First-principles data

Compound; Symmetry; Case; Method; Result
ZrAl3-type Pd₃In; -; (001) biaxial strain, ε = +1%; PET-OMat-S (machine-learned potential); "E_strain 1.048 meV atom⁻¹; mean biaxial stress (tension positive) 0.993 GPa"
pyrite-type SiN₂; -; uniaxial strain ∥ [110]: +1.5%; r²SCAN; "E_strain 4.156 meV atom⁻¹; uniaxial stress σ (positive in tension) 12.00 GPa"
Ba2IrO4; I4/mmm; -1.5% uniaxial strain along [110], other dimensions held; MACE-MPA-0 (machine-learned potential); "E_strain 1.902 meV atom⁻¹; uniaxial stress σ (positive in tension) -2.599 GPa"
trigonal RbScGeCl₆; P312; (101̄0) biaxial strain, ε = -2.25%; BLYP; "E_strain 2.752 meV atom⁻¹; mean biaxial stress (tension positive) -0.416 GPa"
rhombohedral zinc indium sulfide; -; +1.5% equibiaxial strain in (0001), other strain components zero; PET-OMAD-S+D3(BJ) (machine-learned potential); "E_strain 4.425 meV atom⁻¹; mean biaxial stress (tension positive) 2.117 GPa"
tetragonal phosphonium bromide; P4/nmm; +4.5% [100]/[001] shear strain; r2SCAN+D3(BJ); "E_strain 1.218 meV atom⁻¹; τ 0.683 GPa"
cubic potassium niobate; -; under uniaxial strain of +3% in the [001] direction, other dimensions fixed; PET-OMAD-S (machine-learned potential); "E_strain 12.64 meV atom⁻¹; uniaxial stress σ (positive in tension) 10.15 GPa"
orthorhombic Sn₆TeSe; Pmm2; (010) biaxial strain, ε = +1.6%; PET-OMAD-S (machine-learned potential); "E_strain 5.719 meV atom⁻¹; mean biaxial stress (tension positive) 1.890 GPa"
silicon-III; -; uniaxial strain ∥ [110]: -3%; PET-OMAD-S (machine-learned potential); "E_strain 5.310 meV atom⁻¹; uniaxial stress σ (positive in tension) -3.155 GPa"
BiSe2; C2/m; +0.75% biaxial strain in the (001) plane; PET-MAD-S 1.6+D3(BJ) (machine-learned potential); "E_strain 0.893 meV atom⁻¹; mean biaxial stress (tension positive) 0.672 GPa"
enargite-type copper thiophosphate; -; +1.6% equibiaxial strain in (001), other strain components zero; PBEsol; "E_strain 5.511 meV atom⁻¹; mean biaxial stress (tension positive) 3.181 GPa"
alpha-gallium nitride; -; (101̄0) biaxial strain, ε = +2%; r²SCAN; "E_strain 10.82 meV atom⁻¹; mean biaxial stress (tension positive) 7.673 GPa"
hexagonal In₂SeS; P6̄m2; +2% equibiaxial strain in (0001), other strain components zero; LDA; "E_strain 5.419 meV atom⁻¹; mean biaxial stress (tension positive) 1.920 GPa"
alpha-V2O5; Pmmn; -1.5% biaxial strain in the (100) plane; PBEsol; "E_strain 2.013 meV atom⁻¹; mean biaxial stress (tension positive) -1.752 GPa"
beta-cristobalite SiO2; I-42d; +4.5% biaxial strain in the (100) plane, other dimensions held; r²SCAN; "E_strain 20.11 meV atom⁻¹; mean biaxial stress (tension positive) 5.058 GPa"
tetragonal AlBN₂; P4̄m2; +1.5% equibiaxial strain in (110), other strain components zero; TM; "E_strain 6.672 meV atom⁻¹; mean biaxial stress (tension positive) 9.032 GPa"
rhombohedral magnesium cyanamide; R3̄m; (0001) biaxial strain, ε = -1%; PBEsol; "E_strain 1.374 meV atom⁻¹; mean biaxial stress (tension positive) -1.827 GPa"
Li2O; P42/mnm; +3% biaxial strain in the (001) plane, other dimensions held; PBEsol; "E_strain 6.050 meV atom⁻¹; mean biaxial stress (tension positive) 3.929 GPa"
In5As4Sb; I-4; +3.6% shear strain between [001] and [110]; PET-OMat-S (machine-learned potential); "E_strain 3.997 meV atom⁻¹; τ 1.142 GPa"
monoclinic La₃NOS₂; C2/m; +2.25% [100]/[010] shear strain; PBEsol; "E_strain 1.467 meV atom⁻¹; τ 0.938 GPa"
lanthanum stannate pyrochlore; -; +0.75% [001]/[110] shear strain; PET-OMat-S+D3(BJ) (machine-learned potential); "E_strain 0.201 meV atom⁻¹; τ 0.618 GPa"
FeSi2; P4/mmm; -1% uniaxial strain along [001]; PET-OMat-S (machine-learned potential); "E_strain 1.563 meV atom⁻¹; uniaxial stress σ (positive in tension) -4.084 GPa"
BaSc2FeO6; R-3; +1.5% shear strain between [0001] and [1-100]; CHGNet 0.3.0 (machine-learned potential); "E_strain 0.243 meV atom⁻¹; τ 0.330 GPa"
cubic Ta₂MoOs; Fm3̄m; (111) biaxial strain, ε = +3%; PET-OMat-S (machine-learned potential); "E_strain 36.42 meV atom⁻¹; mean biaxial stress (tension positive) 11.70 GPa"
rhombohedral In₃GaP₂Sb₂; R3m; (0001) biaxial strain, ε = +2.4%; SevenNet-0 (machine-learned potential); "E_strain 6.973 meV atom⁻¹; mean biaxial stress (tension positive) 1.500 GPa"
CdHg2Zn2Se5; I-4m2; -2% biaxial strain in the (001) plane; Stillinger-Weber (force field); "E_strain 5.790 meV atom⁻¹; mean biaxial stress (tension positive) -1.805 GPa"
orthorhombic Na₂LiTlI₄; Cmmm; (010) biaxial strain, ε = -0.5%; PBEsol; "E_strain 0.260 meV atom⁻¹; mean biaxial stress (tension positive) -0.221 GPa"
orthorhombic MoPd; Pmma; (100) biaxial strain, ε = +4.5%; EAM (force field); "E_strain 40.42 meV atom⁻¹; mean biaxial stress (tension positive) 8.414 GPa"
tetragonal NaLi₂AgI₄; I4̄2m; uniaxial strain ∥ [110]: -3%; r²SCAN; "E_strain 1.152 meV atom⁻¹; uniaxial stress σ (positive in tension) -0.348 GPa"
Ni6BBi2; Fm-3m; +0.5% uniaxial strain along [110]; PET-OMAD-S (machine-learned potential); "E_strain -0.144 meV atom⁻¹; uniaxial stress σ (positive in tension) -0.019 GPa"
monoclinic Ag₂CdSnTeS₂Se; Cm; under uniaxial strain of +2.4% in the [010] direction, other dimensions fixed; PBEsol; "E_strain 3.157 meV atom⁻¹; uniaxial stress σ (positive in tension) 1.664 GPa"
BaCa4Te5; C2/m; -4.5% biaxial strain in the (001) plane; MACE-MPA-0 (machine-learned potential); "E_strain 34.39 meV atom⁻¹; mean biaxial stress (tension positive) -3.679 GPa"